crystal  space group  method  stabilisation of the most favourable collinear or non-collinear magnetic structure with respect to FM [meV per magnetic atom]
monoclinic FeMnF6  C2/c  r2SCAN+U  52